Simulation summary

NiFe₂TiO₆ (nickel iron titanium oxide) [No. 148] / r²SCAN+rVV10 / heat of formation -2.1 eV atom⁻¹
MgV₂F₆ (magnesium vanadium fluoride) [No. 4] / r²SCAN+U / heat of formation -3.2 eV atom⁻¹